Task: estimate the DFT (PBEsol) result for LaCu2NaP2 [P-3m1, No. 164].
Answer: cell volume 111.9 Å³ and number of formula units Z 1